We ran DFT-HSE06 on Ru2NiAl3 (P-3m1) (+3% biaxial strain in the (0001) plane) and found that its lowest optical phonon frequency at Γ (imaginary shown as negative) is 180.4 cm-1.